Computed values

chalcopyrite copper aluminum diselenide [I-42d, tetragonal] by r2SCAN → c-axis lattice thermal conductivity at 300 K from the Boltzmann transport equation with r2SCAN 6.04 W/(m·K)
tetragonal BaCu2As2 [I4/mmm, tetragonal] by r2SCAN (remark: without LO-TO splitting) → highest optical phonon frequency at Γ 195 1/cm
BaSe2 [C2/c], As on Se's site by r2SCAN+rVV10 with HSE06 band edges → charge-state transition level (+1/0) referenced to the VBM 0.28 eV, donor ionization energy (+1/0) 1.36 eV, acceptor ionization energy (0/-1) 1.15 eV, charge-state transition level (0/-1) under the CBM 0.49 eV
Pbca HfO2 (010)/Fd-3m Si (110) by r2SCAN+rVV10 → work of separation per unit area 2.08 J/m2, shortest interfacial contact distance 1.73 Å, interface dipole -1.07 eV
perovskite-type CeRh3B by r2SCAN → d(log moment)/d(log volume) 6.52, modulus of hydrostatic compression 195 GPa
orthorhombic Ba2CaS3 [Immm, orthorhombic] by PBEsol → minimum optical phonon frequency ω_min at the Γ point (imaginary modes negative) 65.33 1/cm
Ca4Fe9O17 [C2], face: (0 0 1) by r2SCAN → (001) surface energy (lowest-energy termination) 1.05 J/m2, work function Φ of the (001) surface (lowest-energy termination) 4.69 eV
monoclinic KNaHfS3 [C2/m, monoclinic] by r2SCAN → main component Vzz of the EFG tensor at K -2.06 ×10²¹ V/m², EFG asymmetry (K) 0.24, K NQCC (absolute value) 3.01 MHz, highest pure quadrupole resonance frequency of potassium 1.52 MHz, main component Vzz of the EFG tensor at Hf -2.13 ×10²¹ V/m², EFG asymmetry (Hf) 0.09
orthorhombic AgPdRhO4 [Imma, orthorhombic], T/K = 600 by r2SCAN → phononic part of the thermal conductivity for heat flow along the crystallographic a axis 3.6 W/(m·K), lattice thermal conductivity κl in the b direction 3.1 W/(m·K), c-axis phonon thermal conductivity kph 3.4 W/(m·K)
rhombohedral La2Co3Ni [R-3m, rhombohedral] by r2SCAN → volume 16.8 Å³/atom
hexagonal ScMgZn [P-62m, hexagonal] by r2SCAN → Mg NQCC (absolute value) 2.94 MHz, highest pure quadrupole resonance frequency of magnesium 0.836 MHz
trigonal BiNiNpO6 [P-31c, trigonal] by r2SCAN+U shifted to the HSE06 gap → calculated energy difference ΔE (absorption onset minus band gap) 0.08 eV, direct absorption onset at α = 10 μm⁻¹ 2.89 eV, direct absorption coefficient at 589 nm 1.7 per μm, theoretical maximum power conversion efficiency of a 0.5 μm thick solar cell from direct absorption 20.4 %
orthorhombic Rb2MnV2O6Cl2 [Iba2, orthorhombic] by r2SCAN+U → oxygen 2p occupation number per atom 4.8, band center ε_2p − E_VBM of occupied O states -3.22 eV, chlorine 3p occupation number per atom 5.7, band center ε_3p − E_VBM of occupied Cl states -1.86 eV
orthorhombic TaCoB3 [Cmcm, orthorhombic] by r2SCAN → tantalum 5d occupation number per atom 4.0, band center ε_5d − EF of occupied Ta states -5.08 eV, cobalt 3d occupation number per atom 7.8, band center ε_3d − EF of occupied Co states -2.45 eV, boron 2p occupation number per atom 2.6, band center ε_2p − EF of occupied B states -6.22 eV
hexagonal HfZrCSe [P-6m2, hexagonal] by r2SCAN → real part of the dielectric constant at a wavelength of 633 nm -2.0, imaginary part of the dielectric function at 633 nm 12
a-Si0.88Zr0.12OxNy (N/(N+O) = 0.72) by r2SCAN+rVV10 (remark: a learned potential made the glass) → specific mass 3.26 g cm⁻³
La2Pd3Ga4Si [P-4m2] by r2SCAN → interband contribution to ε2 at 3 eV 9.1, interband contribution to ε2 at 5 eV 7.7
I4/mmm TiGa3 (101)/P3121 Te (10-10) contact by r2SCAN+rVV10 with HSE06 band edges (remark: this method failed a lab check: a barrier's change between two metals on one substrate) → Schottky barrier to the conduction band 0.22 eV, Schottky barrier to the valence band 0.20 eV
orthorhombic MnFe2Pb3 [Cmmm, orthorhombic] by HSE06 → compression modulus 56 GPa
orthorhombic PbMgSe2 [Amm2, orthorhombic] by LDA (remark: doubtful: it includes the strain energy of another functional's geometry) → E_form -0.69 eV per atom
tetragonal Cu2ScO4(211) surface [I41/a, tetragonal], top layer O, then ScO, from the bulk band edges by r2SCAN → surface IP 5.38 eV
tetragonal Ba3Lu2Se6 [I4/mmm, tetragonal] by PBEsol → minimum optical phonon frequency ω_min at the Γ point (imaginary modes negative) 19.63 1/cm
orthorhombic Ir2RhAl8(001) surface [Immm, orthorhombic], 11.4 Å slab by r2SCAN+SOC → work function φ 4.66 eV
monoclinic KCuVBr5 [C2/c, monoclinic] by r2SCAN+U+rVV10 → energy above hull (E_hull) 38 meV atom⁻¹, volumetric mass density 4.14 g cm⁻³